First-principles data

formula; symmetry; system; method; remark; average electron speed at the Fermi level [10⁵ m/s]
cubic RuNbWTa; F4̄3m, #216; -; DFT (LDA); doubtful; 3.113
tetragonal AuTiZr₂; P4/mmm, #123; keeping the Zr₂TiCu lattice; hybrid DFT (HSE06); doubtful; 3.103
hexagonal HfN; P6₃/mmc, #194; -; MS-PBEl; doubtful; 5.159
tetragonal TiTe₃; P4/mmm, #123; keeping the SnTe₃ lattice; DFT (LDA); doubtful; 3.409